MgLaRbTe3 [No. 63] by r2SCAN+rVV10 → DOS effective mass m_d* of the conduction band 0.72 m_0, N_c at room temperature 1.5e+19 per cm³, energy distance from the lowest conduction band to the next 0.19 eV, hole effective mass 1.0 m_0, valence band DOS mass 2.5 m_0, valence band effective density of states N_v at room temperature 1e+20 per cm³
TiCsO6I [No. 149] by WC (remark: doubtful: it includes the strain energy of another functional's geometry) → formation energy from the elements -1.53 eV atom⁻¹
(100)-oriented CoAsTe surface [No. 14], no spin by r2SCAN+rVV10 → surface energy per unit area 0.75 J m-2
SnAgNaCl6 [No. 163] by r2SCAN+rVV10 → m_e* (∥ ab) 0.62 m_0, m_e* along c 0.52 m_0